- Ba2SrZr2O7 (Cmc21): r2SCAN meta-GGA mass density 5.78 g/cm^3, formation energy ΔE_cp relative to the most competing phases 35 meV/atom, cohesive energy 6.55 eV atom⁻¹
- MgZn5Se3Te3 (P3m1), +3.38% shear strain between [11-20] and [0001]: DFT (PBEsol) lowest zone-centre optic mode frequency (negative when imaginary) 22.93 cm^-1
- NaFe2O3 (C2/m): r²SCAN+U theoretical E_g^dir 1.71 eV
- antifluorite Li2Se (Fm-3m), -0.8% [001] uniaxial strain: DFT (PBEsol) hole conductivity effective mass (directional harmonic mean) 0.557 m0, VRH shear modulus G 27.08 GPa, Hill-averaged Young's modulus 64.88 GPa, elastic strain energy 0.220 meV/atom, axial stress under uniaxial loading (tensile positive) -0.479 GPa